Calculated properties

| compound | symmetry | method | sizes of spin moments (with spin-orbit coupling, Mn) [μB] |
|---|---|---|---|
| TlMnSbTe3 | P21/m | r2SCAN+rVV10 | 4.26 |